DFT results

DFT (r2SCAN) gives cubic RhIrHfMg (F$\bar{4}$3m, no. 216) a volume of the conventional unit cell (Z = 4) of 254.8 Å³.
r2SCAN+rVV10 predicts that tetragonal La$_2$PbSe$_4$ (I$\bar{4}$2d, no. 122) has a unit cell volume (28 atoms) of 755.7 Å³.
DFT (PBE) gives rhombohedral MgSiN$_2$ (R3m, no. 160) a unit-cell volume (hexagonal axes) of 133.0 Å³ and a number of formula units Z of 3.
PET-OMat-S (machine-learned potential) gives rhombohedral PdCoSi$_4$ (R$\bar{3}$m, no. 166) a volume of the unit cell (hexagonal axes, Z = 3) of 259.4 Å³.
DFT (r2SCAN) gives orthorhombic GaTa$_3$N (Cmcm, no. 63) a unit cell volume (Z = 4) of 285.2 Å³ and a volume per atom of 14.26 Å³.
DFT (r2SCAN) predicts that triclinic SnGeS$_3$Se (P1, no. 1) has a unit cell volume of 165.2 Å³ and a number of formula units Z of 1.
DFT (PBEsol) gives orthorhombic CoRhZr$_2$ (Cmcm, no. 63) a volume of the unit cell of 268.3 Å³ and a number of atoms in the cell of 16.
HISS gives trigonal CaSr$_2$S$_3$ (P$\bar{3}$m1, no. 164) a cell volume (Z = 1) of 155.1 Å³.
DFT (PBEsol) gives orthorhombic AgNa$_2$I$_3$ (Immm, no. 71) a cell volume (Z = 2) of 366.2 Å³ and a volume per atom of 30.52 Å³.
DFT (r2SCAN) predicts that HT-LCO has a unit cell volume (hexagonal axes, 12 atoms) of 95.30 Å³.
DFT (PBEsol) gives trigonal InNbZrC (P$\bar{3}$m1, no. 164) a cell volume of 133.1 Å³, a number of atoms in the cell of 8 and a volume per atom of 16.64 Å³.
BEEF-vdW predicts that triclinic Ti$_2$S$_4$Br$_3$Cl (P1, no. 1) has a cell volume V of 258.3 Å³ and a number of atoms in the cell of 10.
DFT-LDA predicts that hexagonal InN (P$\bar{6}$m2, no. 187) has a conventional cell volume (2 atoms) of 25.76 Å³.
DFT (PBE) gives rhombohedral ZnSiN$_2$ (R3m, no. 160) a unit cell volume (hexagonal axes, 12 atoms) of 130.1 Å³.
DFT (r2SCAN) predicts that Li8Sn (I4/mmm) has a volume of the conventional unit cell (18 atoms) of 347.5 Å³ and a volume per atom of 19.31 Å³.
MACE-MPA-0 (machine-learned potential) gives tetragonal GaCo$_2$Nb (I4/mmm, no. 139) a unit-cell volume (Z = 2) of 104.6 Å³.
DFT (PBEsol) gives orthorhombic MnOTe (Imm2, no. 44) a cell volume V (24 atoms) of 453.1 Å³.
SevenNet-l3i5 (machine-learned potential) gives CsKSnF6 (P312) a cell volume V of 216.0 Å³ and a number of atoms in the cell of 9.
PET-MAD-S 1.6+D3(BJ) (machine-learned potential) predicts that YSc2AlN4 (R3m) has a cell volume V (hexagonal axes, 24 atoms) of 268.4 Å³ and a volume per atom of 11.18 Å³.
DFT (PBE) predicts that simple cubic Sn has a volume of the unit cell of 29.30 Å³, a number of atoms in the cell of 1 and a volume per atom of 29.30 Å³.
optB86b-vdW predicts that BaHg (Pm-3m) has a conventional cell volume (Z = 1) of 69.98 Å³.
r2SCAN+U predicts that LuVO4 (Cmcm) has a volume of the unit cell of 343.2 Å³ and a number of formula units Z of 4.
DFT-LDA gives trigonal Mo$_3$NbS$_2$Se$_6$ (P3m1, no. 156) a unit cell volume (12 atoms) of 229.3 Å³.
DFT (r2SCAN) predicts that hexagonal Al$_5$Rh$_3$ (P$\bar{6}$m2, no. 187) has a cell volume V (8 atoms) of 116.2 Å³.
r2SCAN+SOC predicts that tetragonal GaZrSc$_2$ (P4/mmm, no. 123) has a unit-cell volume of 85.31 Å³ and a number of formula units Z of 1.
DFT (PBEsol) predicts that Al3PAsSb (P3m1) has a cell volume (Z = 1) of 146.2 Å³.
Stillinger-Weber (force field) predicts that orthorhombic Zn$_4$CdSTe$_4$ (Imm2, no. 44) has a unit cell volume of 550.8 Å³ and a number of formula units Z of 2.
PET-OMAD-S+D3(BJ) (machine-learned potential) predicts that orthorhombic S (C222$_1$, no. 20) has a conventional cell volume of 170.9 Å³, a number of atoms in the cell of 8 and a volume per atom of 21.36 Å³.
r2SCAN+D4 predicts that cubic Cu$_3$I$_4$ (P$\bar{4}$3m, no. 215) has a cell volume (7 atoms) of 205.8 Å³.
DFT (PBE) gives GaBAs2 (P3m1) a unit-cell volume of 149.9 Å³ and a number of atoms in the cell of 8.
PET-MAD-S 1.6 (machine-learned potential) predicts that tetragonal Li$_2$NaCsSe$_2$ (P4mm, no. 99) has a unit cell volume (6 atoms) of 159.3 Å³.
DFT (r2SCAN) gives Mg3Rh4Si (R-3m) a unit-cell volume (hexagonal axes, 24 atoms) of 333.6 Å³ and a volume per atom of 13.90 Å³.